Calculated properties

DFT-r2SCAN gives monoclinic Ag₃GeF₇ (Cm) an electron Frohlich coupling of 4.68, an electron polaron binding of 126 meV, an electron polaron mass of 1.9 m_e and a mean longitudinal polar phonon of 25 meV.